Simulation summary

| Compound | Symmetry | Method | Remark | Result |
|---|---|---|---|---|
| zincblende GaP | #216 | DFT-PBE | - | cell volume V 170.4 Å³; number of formula units Z 4 |
| VInC2 | #160 | DFT-PBE | - | cell volume V (hexagonal axes) 170.5 Å³; number of formula units Z 3 |
| SiGe3S6Se2 | #1 | rVV10 | doubtful: it relaxed to a cell whose proportions differ from the given one's by over 8% | unit cell volume 318.1 Å³; number of formula units Z 1 |
| GaCoRh2 | #225 | DFT-PBE | - | volume of the conventional unit cell (16 atoms) 215.2 Å³; volume per atom 13.45 Å³ |
| PbCuGeAs3 | #1 | DFT-PBEsol | - | unit cell volume 291.2 Å³; number of formula units Z 2 |
| NbSiC2 | #160 | DFT-PBEsol | - | unit cell volume (hexagonal axes) 145.8 Å³; number of atoms in the cell 12 |
| V2MgO6 | #12 | PBE0 | - | unit cell volume 238.1 Å³; number of formula units Z 2 |
| VZrHfN2 | #8 | SOGGA | - | unit cell volume (Z = 4) 247.3 Å³ |
| InTeS2 | #166 | DFT-PBEsol | - | unit cell volume (hexagonal axes) 298.9 Å³; number of atoms in the cell 12 |
| Ti3Mn | Immm | BEEF-vdW | - | unit cell volume (Z = 2) 122.0 Å³; volume per atom 15.25 Å³ |
| ReSTe | #160 | PBE+D3(BJ) | - | cell volume V (hexagonal axes, 9 atoms) 178.5 Å³; volume per atom 19.83 Å³ |
| ZnNi4Ge3 | #146 | DFT (r2SCAN) | - | cell volume (hexagonal axes) 296.9 Å³; number of atoms in the cell 24 |